First-principles data

[DFT (r2SCAN)] 2H-AgGaO2 [P6_3/mmc, no. 194]: volumetric mass density = 7.27 g/cm^3, formation energy with respect to competing phases = -63 meV atom⁻¹, cohesive energy Ec = 4.27 eV atom⁻¹
[PBE+U] CoCO3 [R-3c, no. 167], [0001] axis strained uniaxially by -1.5%: largest atomic spin magnetic moment = 2.731 μB
[DFT (r2SCAN)] LiV3O6 [R3, no. 146]: largest site-resolved magnetic moment = 1.23 μB, Js = 0.49 T, magnitude of the spin polarization at the Fermi level = 100 %, E(lowest non-FM order) − E(FM) = 39 meV per magnetic atom
[DFT-PBE] CeFeAu6 [Fm-3m, no. 225]: volumetric mass density = 14.80 g/cm^3, formation energy with respect to competing phases = 294 meV atom⁻¹, cohesive energy Ec = 3.49 eV atom⁻¹, DOS at the Fermi level = 1.31 per eV per atom
[r2SCAN+rVV10] CsInBr3 [P-3m1]: magnetic moment = 0.00 μ_B/atom
[DFT (r2SCAN)] Li2MoO4 [Pnma, no. 62]: volumetric mass density = 3.11 g/cm^3, formation energy with respect to competing phases = 36 meV atom⁻¹, cohesive energy Ec = 5.17 eV atom⁻¹ [expt.: Li2MoO4 (R-3): density 3.03 g/cm³ (single crystal)]
[DFT-PBEsol] AlB2N2P [P3m1, no. 156]: atomic volume = 9.5 Å³/atom
[DFT (r2SCAN)] ScNiPH [P3m1, no. 156]: volumetric mass density = 4.98 g/cm^3, formation energy with respect to competing phases = -38 meV atom⁻¹, cohesive energy Ec = 4.60 eV atom⁻¹, DOS at the Fermi level = 0.21 per eV per atom
[DFT (r2SCAN)] FeIr3 [Pm-3m, no. 221]: volumetric mass density = 19.05 g/cm^3, formation energy with respect to competing phases = 31 meV atom⁻¹, cohesive energy Ec = 6.59 eV atom⁻¹, DOS at the Fermi level = 0.93 per eV per atom [expt.: density 19.3 g/cm³ (chengdeite, X-ray density)]
[PBE+rVV10L] C54 TiSi2(001) slab [Fddd, no. 70], 6.4-Å-thick slab: density of states within about 0.2 eV of the Fermi energy = 0.926 states/eV per atom
[DFT-PBEsol] KSe3Br [R3m]: lowest zone-centre optic mode frequency (negative when imaginary) = -39.17 cm⁻¹
[r2SCAN+rVV10, averaged at 300 K] AgInP2Se6 [R3, no. 146]: mean hole effective mass mh* = 1.23 m0